DFT results

| Formula | Space group | Case | Theory | Result |
|---|---|---|---|---|
| MgZr2Zn | P4mm | - | HSE06 | average volume per atom 20.8 Å3/atom |
| CaMg2Rh | Pnma | - | r2SCAN | Mg quadrupolar coupling constant CQ (absolute value) 9.72 MHz; highest pure quadrupole resonance frequency of magnesium 2.67 MHz; rhodium electric field gradient (Vzz) 3.79 ×10²¹ V/m²; Rh quadrupolar asymmetry parameter ηQ 0.44 |
| O7 Sb1 Sc3 | C2221 | (001) surface plane, top layer 2 O, then ScSb, from the bulk band edges | HSE06 | surface ionization potential 7.38 eV |
| Cu1 Sc6 Se1 Te1 | P-62c | - | PET-OMat-S (machine-learned potential) | formation energy per atom -0.66 eV/atom |
| Pt1 Si2 Y1 | Immm | - | r2SCAN | n(Y 4d) per atom summed over filled states 2.2; centroid of the occupied Y 4d PDOS (EF = 0) -3.12 eV; n(Pt 5d) per atom summed over filled states 8.9; centroid of the occupied Pt 5d PDOS (EF = 0) -4.77 eV; n(Si 3p) per atom summed over filled states 2.9; centroid of the occupied Si 3p PDOS (EF = 0) -3.85 eV |
| Ga1 La2 Rh1 | P21/m | (10-1) surface plane, top layer 2 La, then Rh | r2SCAN | specific surface energy 0.65 J m-2 |
| K1 Nb1 O8 V2 | Pnma | - | r2SCAN | n(O 2p) per atom summed over filled states 4.8; band center ε_2p − E_VBM of occupied O states -1.97 eV |
| Ba2TeSe | Pmmn | - | r2SCAN + SOC | σa/τ (undoped, 900 K) 0.00011 ×10¹⁸ per Ω m s; intrinsic σ/τ along b at 900 K 0.00014 ×10¹⁸ per Ω m s; undoped electrical conductivity over relaxation time along the c axis at 900 K 9.6e-05 ×10¹⁸ per Ω m s |